First-principles data

At the DFT (r2SCAN) level, zirconium palladium germanide (ZrPdGe) (space group Pnma) shows a unit cell volume of 205.7 Å³, a number of atoms in the cell of 12 and a volume per atom of 17.14 Å³. According to DFT (r2SCAN), Sm2O2Se (space group P-3m1) has a cell volume (Z = 1) of 93.10 Å³.